Simulation summary

r2SCAN predicts that rhombohedral Pd$_3$Te$_2$Se$_6$ [R$\bar{3}$, No. 148] has a real dielectric function ε$_1$(633 nm) of 2.3 and an optical dielectric constant (imaginary part, 633 nm) of 14.
r2SCAN predicts that trigonal Ba$_2$Zn$_6$In intermetallic [P$\bar{3}$m1, No. 164] has a real dielectric function ε$_1$(633 nm) of -13 and an optical dielectric constant (imaginary part, 633 nm) of 19.
r2SCAN gives tetragonal Ba$_2$IrGa$_7$ intermetallic [P$\bar{4}$m2, No. 115] a real dielectric function ε$_1$(633 nm) of -9.3 and an optical dielectric constant (imaginary part, 633 nm) of 21.
r2SCAN predicts that tetragonal Sr$_2$InAl$_7$ intermetallic [P$\bar{4}$m2, No. 115] has a real dielectric function ε$_1$(633 nm) of 3.7 and an optical dielectric constant (imaginary part, 633 nm) of 34.